DFT results

Formula  Space group  Case  Method  Result
CoNi2Ga  P4/mmm  -3% uniaxial strain along [001], other dimensions held  MACE-MPA-0 (machine-learned potential)  lowest optical phonon at the zone centre (negative if imaginary) 164.4 cm⁻¹
Hf3ZrC  Pm-3m  -  LDA  lowest optical phonon at the zone centre (negative if imaginary) 89.86 cm⁻¹
Cs$_{2}$K$_{2}$OAt$_{2}$  I4/mmm  at the lattice parameters of Cs$_{2}$Rb$_{2}$OAt$_{2}$  PBEsol  lowest optical phonon at the zone centre (negative if imaginary) 27.21 cm⁻¹
TiCoIrSn  I$\bar{4}$m2  -  HSE06  lowest optical phonon at the zone centre (negative if imaginary) 142.6 cm⁻¹
BaCu$_{4}$As$_{2}$  Cmmm  at p = 10 GPa  PBEsol  lowest optical phonon at the zone centre (negative if imaginary) 45.14 cm⁻¹
SrBi$_{2}$O$_{6}$  P$\bar{3}$1m  -  r2SCAN  lowest optical phonon at the zone centre (negative if imaginary) 83.90 cm⁻¹
Mg$_{2}$Hg$_{4}$Se$_{5}$S  Cm  -  SevenNet-l3i5 (machine-learned potential)  lowest optical phonon at the zone centre (negative if imaginary) 24.30 cm⁻¹
MgCd$_{5}$Te$_{6}$  C222  -  PBEsol  lowest optical phonon at the zone centre (negative if imaginary) 33.77 cm⁻¹
In$_{3}$GaAlP$_{5}$  R3m  at the lattice parameters of In$_{3}$GaAlAs$_{5}$  PET-MAD-S 1.6 (machine-learned potential)  lowest optical phonon at the zone centre (negative if imaginary) 44.84 cm⁻¹
As$_{2}$SSe$_{2}$  R$\bar{3}$m  -  r2SCAN+D3(BJ)  lowest optical phonon at the zone centre (negative if imaginary) 59.55 cm⁻¹
K$_{2}$CdSnS$_{3}$Se  Cm  -  r2SCAN  lowest optical phonon at the zone centre (negative if imaginary) 54.81 cm⁻¹
Cu$_{2}$SnO$_{2}$  C2/c  -  PET-MAD-S 1.6 (machine-learned potential)  lowest optical phonon at the zone centre (negative if imaginary) 40.26 cm⁻¹; mean lattice thermal conductivity at 300 K 2.878 W/(m K); mean lattice thermal conductivity at 300 K with a single isotope of each element 2.904 W/(m K)
Al$_{2}$In$_{2}$PAsSb$_{2}$  Fmm2  under uniaxial strain of +2% in the [100] direction  PET-OMat-S (machine-learned potential)  lowest optical phonon at the zone centre (negative if imaginary) 58.94 cm⁻¹
Cd2Zr3O8  C2/m  -1.6% uniaxial strain along [001]  PBEsol  lowest optical phonon at the zone centre (negative if imaginary) 86.62 cm⁻¹; mean electronic relative permittivity 4.562; long-wavelength refractive index (mean over directions) 2.136
full-Heusler MnFe$_{2}$Si  -  under uniaxial strain of +0.75% in the [001] direction  PET-OMat-S (machine-learned potential)  lowest optical phonon at the zone centre (negative if imaginary) 264.8 cm⁻¹
ZrAuZn4  P6/mmm  +0.8% biaxial strain in the (11-20) plane  PBEsol  lowest optical phonon at the zone centre (negative if imaginary) 66.21 cm⁻¹
TaTi$_{4}$C$_{5}$  I4/m  -  PBEsol  lowest optical phonon at the zone centre (negative if imaginary) 213.2 cm⁻¹; resistivity from phonons at 300 K (in the basal plane) 13.68 μΩ cm; resistivity from phonons at 300 K (along c) 14.13 μΩ cm; electron-phonon coupling constant λ 0.337; electrons' mean free path at 300 K 10.61 nm
bismuth oxyfluoride (BiOF)  P3m1  -  rVV10  lowest optical phonon at the zone centre (negative if imaginary) 118.1 cm⁻¹
GaB3As4  P-3m1  -  PBEsol  lowest optical phonon at the zone centre (negative if imaginary) -38.36 cm⁻¹
GaAlN$_{2}$  P$\bar{4}$m2  at p = 5 GPa  r2SCAN  lowest optical phonon at the zone centre (negative if imaginary) 178.0 cm⁻¹; mean lattice thermal conductivity at 300 K 128.9 W/(m K); lattice thermal conductivity across the c axis at 300 K 150.1 W/(m K); lattice thermal conductivity along the c axis at 300 K 86.55 W/(m K); mean lattice thermal conductivity at 300 K with a single isotope of each element 140.2 W/(m K)
Sc6Al2NO  Fm-3m  -  PBEsol  lowest optical phonon at the zone centre (negative if imaginary) 120.2 cm⁻¹; electron-phonon coupling constant λ 0.231; electrons' mean free path at 300 K 7.115 nm
Ba$_{2}$HgCu  R3m  -  HSE06  lowest optical phonon at the zone centre (negative if imaginary) 40.37 cm⁻¹
Cs$_{2}$MgH$_{4}$  I4/mmm  (100) biaxial strain, ε = +1.2%  r2SCAN  lowest optical phonon at the zone centre (negative if imaginary) 60.24 cm⁻¹; mean electronic relative permittivity 3.341; long-wavelength refractive index (mean over directions) 1.828
KSeO4  P-1  -  HSE06  lowest optical phonon at the zone centre (negative if imaginary) 57.45 cm⁻¹
In$_{3}$Ga$_{2}$P$_{2}$Sb$_{3}$  C2  (010) biaxial strain, ε = +0.8%  MACE-MPA-0 (machine-learned potential)  lowest optical phonon at the zone centre (negative if imaginary) 59.71 cm⁻¹
CaMg$_{2}$Ag$_{2}$  I4/mmm  -  r2SCAN  lowest optical phonon at the zone centre (negative if imaginary) 81.80 cm⁻¹
Ba$_{2}$Mn$_{4}$PbGe$_{3}$  Amm2  -  PBEsol  lowest optical phonon at the zone centre (negative if imaginary) 64.23 cm⁻¹
VFeCoAl  F-43m  -  PBEsol  lowest optical phonon at the zone centre (negative if imaginary) 238.4 cm⁻¹
CsRbSrTe$_{2}$O$_{8}$  R3m  -  SevenNet-l3i5 (machine-learned potential)  lowest optical phonon at the zone centre (negative if imaginary) -56.29 cm⁻¹
alpha-bismuth triborate  -  -  PET-OMAD-S (machine-learned potential)  lowest optical phonon at the zone centre (negative if imaginary) 127.2 cm⁻¹
Mg$_{3}$ZnSi$_{2}$O$_{8}$  Cm  under uniaxial strain of +1% in the [001] direction  HSE06  lowest optical phonon at the zone centre (negative if imaginary) 80.28 cm⁻¹
MgCd3Zn2Se6  P3m1  +2.4% biaxial strain in the (11-20) plane, other dimensions held  PBEsol  lowest optical phonon at the zone centre (negative if imaginary) 23.92 cm⁻¹